RhCa₄Ba₂ [I4/mmm]
functional: DFT-r2SCAN
magnetisation μ_0M: 0.037 T
spin polarization at the Fermi level: -25 %

CdMnCr4S8 [F-43m]
functional: DFT-r2SCAN
magnetisation μ_0M: 0.31 T

CdSc₃B₄O₁₂ [R32]
functional: DFT-r2SCAN
magnetisation μ_0M: 0.054 T
spin polarization at the Fermi level: -99 %

PdCo₂ [I4/mmm]
functional: DFT-r2SCAN
magnetisation μ_0M: 1.32 T
spin polarization at the Fermi level: -65 %

Ir₂Y₃La₂ [C2/m]
functional: DFT-r2SCAN
magnetisation μ_0M: 0.019 T
spin polarization at the Fermi level: 10 %

Pd₃Eu₂Si [R-3m]
functional: DFT-r2SCAN
magnetisation μ_0M: 1.46 T
spin polarization at the Fermi level: 44 %

GaNiTe₂ [I-42d]
functional: r2SCAN+rVV10
magnetisation μ_0M: 0.056 T
spin polarization at the Fermi level: -26 %

NiSr₂O₃Cl [P4/nmm]
functional: r2SCAN+U
magnetisation μ_0M: 0.11 T
spin polarization at the Fermi level: 100 %